Formula & Symmetry & Method & Remark & Formation energy from the elements [eV per atom] \\
\hline
CsK$_2$Br$_3$ & P$\bar{3}$m1 & r2SCAN+rVV10 & - & -1.98 \\
La2Ru2Ga & C2/c & r2SCAN meta-GGA & - & -0.44 \\
RbSnP & P3m1 & RPA@r2SCAN & - & -0.42 \\
Ba2Zn2Sn3 & Cmcm & r2SCAN meta-GGA & - & -0.50 \\
Ca$_3$LaCo$_8$P$_8$ & P4/mmm & r2SCAN meta-GGA & - & -0.90 \\
Ge$_2$Te$_5$ & C2/m & DFT (PBEsol) & - & 0.00 \\
ordered Sr$_{0.5}$Ca$_{0.5}$Bi$_3$ & Amm2 & r2SCAN meta-GGA & doubtful: it includes the strain energy of another functional's geometry & -0.43 \\
SrAu$_4$ZnIn & I$\bar{4}$m2 & r2SCAN meta-GGA & - & -0.49 \\
TiAg$_3$ & P4/nmm & LAK & doubtful: it includes the strain energy of another functional's geometry & 0.05 \\
Se$_2$PtS$_6$ & C2/m & rev-vdW-DF2 & - & -0.11 \\
Ba$_2$CuAsBi & Cmc2$_1$ & DFT (PBEsol) & - & -0.73 \\
Hf4CoGa & P4/mcc & r2SCAN meta-GGA & - & -0.32 \\